Simulation summary

compound  space group  system  method  remark  result
Ba4TiRu3O12  R-3m  -  MS1  doubtful: the average over energy may be far from the value at the Fermi level itself, and can even change the other way  D(E) averaged from about 0.4 eV below to about 0.4 eV above E_F 0.299 states/eV per atom; spin polarization around the Fermi energy -43.04 %
Nb2Co4AlGa  P4/nmm  2 + 2 superlattice  PBEsol  -  D(E) averaged from about 0.4 eV below to about 0.4 eV above E_F 0.529 states/eV per atom; spin polarization around the Fermi energy 9.08 %; highest spin moment of any atom 0.990 μ_B; MCA energy (positive for easy-axis anisotropy) 0.001 meV per atom; E_MCA/V (easy axis positive) 0.014 MJ/m³; orbital magnetic moment of the most magnetic element 0.035 μ_B
Ba4Mg4PbGe3  I4mm  -  HSE06  -  D(E) averaged from about 0.4 eV below to about 0.4 eV above E_F 0.088 states/eV per atom; ΔE_mix vs. P4/nmm BaMgPb and P4/nmm BaMgGe 13.54 meV per atom
Mo3TaSe6Te2  P2/m  -  HSE06  -  D(E) averaged from about 0.4 eV below to about 0.4 eV above E_F 0.375 states/eV per atom
TiNb2AlC2  P6_3/mmc  on the lattice of TiMo2AlC2  r2SCAN+SOC  -  D(E) averaged from about 0.4 eV below to about 0.4 eV above E_F 0.249 states/eV per atom
Ta2NbMoCo2  Fmm2  -  r2SCAN+rVV10  -  D(E) averaged from about 0.4 eV below to about 0.4 eV above E_F 0.880 states/eV per atom
ZrPd3  Pm-3m  neutral Pd vacancy, 32-atom cell  r2SCAN  doubtful: the average over energy may be far from the value at the Fermi level itself, and can even change the other way  D(E) averaged from about 0.4 eV below to about 0.4 eV above E_F 0.497 states/eV per atom
U2Ni2Sn  P4/mbm  -  LDA  -  D(E) averaged from about 0.4 eV below to about 0.4 eV above E_F 2.091 states/eV per atom; spin polarization around the Fermi energy 22.50 %; highest spin moment of any atom 0.661 μ_B